compound & space group & theory & remark & result \\
\hline
Mg2VPN4 & Fmm2 & MACE-MPA-0 (machine-learned potential) & - & unit cell volume (32 atoms) 368.2 Å³ \\
IrCo$_2$Ni & Pmmm & PW91 & not the ground state & unit cell volume 47.89 Å³; number of formula units Z 1; volume per atom 11.97 Å³ \\